Calculated properties

DFT (PBEsol) gives YCuOSe [P4/nmm] an electron effective mass of 0.23 electron masses. r2SCAN meta-GGA gives OsCs2F6 [I4/mmm, No. 139] a field gradient Vzz (Cs) of -0.74 ×10²¹ V/m², a field gradient's asymmetry (Cs) of 0.00, a quadrupole coupling size (Cs) of 0.062 MHz and a highest NQR line (Cs) of 0.013 MHz. r2SCAN meta-GGA predicts that BeFr2H4 [Pnma, No. 62] has an energy above hull of 0.0 meV/atom, a density of 5.27 g/cm³ and a formation energy with spin-orbit coupling of -0.334 eV/atom. PBEsol+DMFT at 600 K with a fixed double counting, paramagnetic gives NbCuTe2 [P21/m, No. 11] a paramagnet's gap by DMFT of 0.0 eV, a mass enhancement by DMFT of 1.08, an electronic heat capacity coefficient γ by DMFT, per formula unit of 3.9 mJ/(mol K²), an instantaneous local moment by DMFT of 1.726 μB and a lasting local moment by DMFT of 0.12 μB. r2SCAN meta-GGA gives Pt4Zr3 [R-3, No. 148] (remark: metallic, and in good metals electrons carry most of the heat) a bulk over shear modulus of 4.91, a longitudinal sound speed of 4.17 km/s, a transverse sound speed of 1.67 km/s, a mean sound speed of 1.89 km/s, a Debye temperature of 214 K and a minimum lattice thermal conductivity of 0.60 W/(m K). PET-OMAD-S (machine-learned potential) predicts that GaAlSe3 [Cc] has a bulk modulus of 31 GPa. r2SCAN meta-GGA predicts that FeMoNbTa [F-43m, No. 216] has a computed band gap with spin-orbit coupling of 0.00 eV. In the lab, TaLa3O7 (orthorhombic weberite, Cmcm) shows a band gap of 4.6 eV. HSE06 hybrid DFT predicts that TaLa3O7 [Pnma, No. 62] has a computed band gap of 5.11 eV. HSE06 + spin-orbit coupling gives electron carriers in andalusite-type Al2GeO5 a highest power factor over relaxation time (900 K) of 13 ×10¹⁰ W/(m K² s). r2SCAN meta-GGA gives ZrAgNa2F8 [Cmmm, No. 65] a formation energy of -3.01 eV per atom. r2SCAN meta-GGA predicts that Ga2In2Au3 [C2/m, No. 12] has a mean Bader basin volume (Au) of 24.2 Å³, a mean Bader basin volume (In) of 20.3 Å³ and a mean Bader basin volume (Ga) of 16.2 Å³. r2SCAN+rVV10 gives CuNa2P [Cmcm, No. 63] a formation energy of -0.45 eV per atom. r2SCAN+rVV10 gives AlAgP2S6 [Fdd2, No. 43] a density of 3.00 g/cm³, an energy above competing phases of 6 meV/atom and a cohesive energy of 3.76 eV/atom. r2SCAN with HSE06 band edges predicts that a platinum monovacancy (V_{Pt}) in half-Heusler PtScSb (at the chemical potential limit most favorable to the defect) (remark: further charges may be stable) has a formation energy with Fermi level in mid gap of 0.76 eV. HSE06 hybrid DFT predicts that a substitutional tungsten dopant (W_{Ge}) (site 1 of 2) in ST12 Ge (1 in every 48 substituted) (remark: doubtful) has a substitution energy of 3.66 eV. r2SCAN+rVV10 shifted to the HSE06 gap predicts that C16H6CoN10 [P21/c, No. 14] has an onset of direct absorption at 1 per μm of 3.53 eV, a computed onset above band gap of 0.09 eV, an onset of direct absorption at 10 per μm of 3.96 eV, a direct absorption at 589 nm of 0.00 per μm and an efficiency of an ideal solar cell 0.5 μm thick by direct absorption of 0.9 %.